Calculated properties

Na₂CrTcO₆ [P2₁/c, #14] by r2SCAN+U → mass density 4.61 g/cc, signed distance to the hull of all other phases (positive above) 110 meV per atom, density of states at the Fermi level 0.04 per eV per atom
Li2AuP [P63/mmc], (0001) surface, 7.8 Å film by r2SCAN+SOC → surface energy γ 0.44 J/m2
LiIrSi₄ [I4/mcm, #140] by PBEsol → electron-phonon resistivity at 300 K 23.6 uOhm cm
RbNaThF6 [P-3] by r²SCAN → V/N 15.8 A^3/atom
rhombohedral bismuth selenide [R3̄m, #166] by GFN1-xTB (tight binding) → lowest q = 0 optical phonon frequency ν_opt (minus sign if imaginary) 46.19 1/cm
Mn₂SbO₆ [P4₂/mnm, #136] by r²SCAN → magnetization M 0.78 μ_B/atom
Bi₂CdTa₂O₉ [I4/mmm, #139] by r²SCAN → CBM effective mass 0.44 m_0
TaNb2O3 [P4/mmm], compare: mixture by PBEsol → GGA-PBEsol bandgap Eg 0.00 eV